First-principles data

| Crystal | Space group | Case | Method | Seebeck coefficient at 900 K and a carrier concentration of 1e+18 cm⁻³ [uV/K] | Seebeck coefficient at 900 K and a carrier concentration of 1e+19 cm⁻³ [uV/K] | Seebeck coefficient at 900 K and a carrier concentration of 1e+20 cm⁻³ [uV/K] | Seebeck coefficient at 900 K and a carrier concentration of 1e+21 cm⁻³ [uV/K] |
|---|---|---|---|---|---|---|---|
| Ga2Te5 | I4/m | electrons | HSE06 + spin-orbit coupling | -655 | -458 | -271 | -123 |